WC predicts that GaZnAuSr (space group R3m, No. 160) has a volume of the conventional unit cell (hexagonal axes, Z = 3) of 275.7 Å³.
PBE+D2 predicts that Si₄GeC₃ (space group P4̄3m, No. 215) has a volume of the conventional unit cell (Z = 1) of 100.7 Å³.
GGA-PBE gives CuCoGe₂ (space group Pmn2₁, No. 31) a volume of the conventional unit cell of 113.3 Å³, a number of formula units Z of 2 and a volume per atom of 14.16 Å³.
TM gives AgTi (space group Pmma, No. 51) a volume of the conventional unit cell (Z = 2) of 67.16 Å³ and a volume per atom of 16.79 Å³.
r2SCAN+D3(BJ) predicts that WNbTaZrS₈ (space group Cm, No. 8) has a volume of the conventional unit cell of 474.3 Å³ and a number of formula units Z of 2.
PBEsol+D3(BJ) predicts that Zn2SSe (space group P-4m2) has a volume of the conventional unit cell (4 atoms) of 82.97 Å³.
r2SCAN+D4 gives BiGa₂SbO₈ (space group Cmmm, No. 65) a volume of the conventional unit cell of 267.4 Å³ and a number of atoms in the cell of 24.
GGA-PBEsol predicts that GaBiN₂ (space group P3m1, No. 156) has a volume of the conventional unit cell (Z = 1) of 63.52 Å³ and a volume per atom of 15.88 Å³.
HSE predicts that Au₄PdCa (space group Amm2, No. 38) has a volume of the conventional unit cell of 243.3 Å³ and a number of atoms in the cell of 12.
SCAN predicts that Ga₃Ca₄LiN₆ (space group Im3̄m, No. 229) has a volume of the conventional unit cell (Z = 2) of 446.8 Å³ and a volume per atom of 15.96 Å³.
HSEsol predicts that Ag₅Pd₄ (space group Immm, No. 71) has a volume of the conventional unit cell (18 atoms) of 282.2 Å³ and a volume per atom of 15.68 Å³.
PET-OMat-S (machine-learned potential) gives B₂SbAs (space group P4̄m2, No. 115) a volume of the conventional unit cell of 64.62 Å³ and a number of formula units Z of 1.
r2SCAN+rVV10 predicts that VY₂Te₅ (space group R3̄m, No. 166) has a volume of the conventional unit cell (hexagonal axes, Z = 3) of 757.9 Å³ and a volume per atom of 31.58 Å³.
r2SCAN+U gives Cr₂CuO₄H (space group P6̄m2, No. 187) a volume of the conventional unit cell of 77.68 Å³ and a number of formula units Z of 1.
r2SCAN+rVV10 predicts that Au₂MgSiTe₄ (space group I4̄2m, No. 121) has a volume of the conventional unit cell of 482.1 Å³ and a number of atoms in the cell of 16.
r²SCAN predicts that AuCoTi₄ (space group P4/mmm, No. 123) has a volume of the conventional unit cell (Z = 1) of 94.15 Å³ and a volume per atom of 15.69 Å³.
GGA-PBEsol predicts that BeRbSb (space group P6̄m2, No. 187) has a volume of the conventional unit cell (Z = 1) of 86.94 Å³.
rVV10 predicts that C₂N₄O₄Te₃ (space group C2/c, No. 15) has a volume of the conventional unit cell (Z = 4) of 899.3 Å³ and a volume per atom of 17.29 Å³.
r²SCAN gives Na3GaP2O8 (space group C2/m) a volume of the conventional unit cell of 309.0 Å³ and a number of formula units Z of 2.
MACE-MPA-0 (machine-learned potential) predicts that Pd₃LuB (space group Pm3̄m, No. 221) has a volume of the conventional unit cell (Z = 1) of 77.89 Å³.
r²SCAN predicts that BiSnSrBaO₆ (space group F4̄3m, No. 216) has a volume of the conventional unit cell of 607.0 Å³, a number of formula units Z of 4 and a volume per atom of 15.18 Å³.
GGA-PBEsol gives Cr2Co5Ni (space group I4/mmm) (remark: doubtful) a volume of the conventional unit cell of 165.9 Å³ and a number of formula units Z of 2.
r²SCAN gives praseodymium orthotantalate (space group P2/c, No. 13) a volume of the conventional unit cell (12 atoms) of 161.6 Å³.
r²SCAN predicts that AuSr₂P (space group Fm3̄m, No. 225) has a volume of the conventional unit cell of 424.9 Å³ and a number of atoms in the cell of 16.
EAM (force field) gives Pt₃PdNi₄ (space group I4/mmm, No. 139) a volume of the conventional unit cell of 202.7 Å³, a number of formula units Z of 2 and a volume per atom of 12.67 Å³.
r2SCAN+U predicts that VLiHP₂O₇ (space group P1̄, No. 2) has a volume of the conventional unit cell of 251.3 Å³, a number of formula units Z of 2 and a volume per atom of 10.47 Å³.
r2SCAN+rVV10 predicts that Ni₂MoP₃ (space group P6̄m2, No. 187) has a volume of the conventional unit cell of 77.64 Å³ and a number of formula units Z of 1.
PBEsol+U gives SbCrF6 (space group R-3) a volume of the conventional unit cell (hexagonal axes) of 330.7 Å³ and a number of formula units Z of 3.
HSE06+D3 gives niobium oxydiiodide (space group C2, No. 5) a volume of the conventional unit cell (16 atoms) of 411.4 Å³ and a volume per atom of 25.71 Å³.
r2SCAN+rVV10 gives CaHF (space group F-43m) a volume of the conventional unit cell of 157.9 Å³, a number of formula units Z of 4 and a volume per atom of 13.16 Å³.
r2SCAN+rVV10 predicts that Sr(OH)F·2H₂O (space group Pmc2₁, No. 26) has a volume of the conventional unit cell (Z = 2) of 190.6 Å³.
DFT-LDA gives TiSe3 (space group P21/m) a volume of the conventional unit cell (Z = 2) of 160.6 Å³ and a volume per atom of 20.07 Å³.